DFT results

We ran r²SCAN on Ru₂Pd₂Pt [P-3m1, #164] and found that its magnetic moment is 0.00 μB per formula unit.
When OsS₂Br₁₂ [C2/m, #12] is calculated with r2SCAN+rVV10 (remark: another spin order may be lower), the magnetic moment is 2.00 μB per formula unit.
When Y2C electride [R-3m] is calculated with GGA-PBE, the magnetic moment is 0.4 μB per formula unit.
We ran r²SCAN on LiFeSe₂ [I-42d, #122] (remark: not the ground state; doubtful: it relaxed to a cell whose proportions differ from the given one's by over 8%) and found that its magnetic moment is 4.93 μB per formula unit.
We ran OFR2 on Fe₃PdPt₃Ni₂ [Cm, #8] (remark: another spin order may be lower) and found that its magnetic moment is 11.95 μB per formula unit.
We ran HSE on SrTi(BO3)2 [R-3] and found that its magnetic moment is 0.00 μB per formula unit.
We ran r2SCAN+U on NaCo5O6 [P1] and found that its magnetic moment is 2.00 μB per formula unit.
We ran r2SCAN+rVV10 on NaTi₂NbS₆ [P-31m, #162] and found that its magnetic moment is 0.00 μB per formula unit.
When Ag₄PuF₁₀ [I4/m, #87] is calculated with r2SCAN+U, the magnetic moment is 2.00 μB per formula unit.
When CsErCdTe₃ [Cmcm, #63] is calculated with r²SCAN (remark: 4f moments left out), the magnetic moment is 0.00 μB per formula unit.
When HgMnSeTe [P3m1, #156] is calculated with GGA-PBEsol (remark: another spin order may be lower), the magnetic moment is 4.99 μB per formula unit.
When lead(IV) sulfide (PbS₂) [C2/c, #15] is calculated with r2SCAN+rVV10, the magnetic moment is 0.00 μB per formula unit.
We ran r²SCAN on LuMgPb [I4/mmm, #139] and found that its magnetic moment is 0.00 μB per formula unit.
When manganese arsenide (MnAs) [P6₃/mmc, #194] is calculated with r²SCAN, the magnetic moment is 3.15 μB per formula unit.
We ran r²SCAN on CoNi₇ [Cmmm, #65] (remark: doubtful: the run may have ended in a false, metastable or unconverged electronic or spin state; another spin order may be lower) and found that its magnetic moment is 4.99 μB per formula unit.
We ran r2SCAN+U+rVV10 on VSiF8 [Pmna] and found that its magnetic moment is 0.00 μB per formula unit.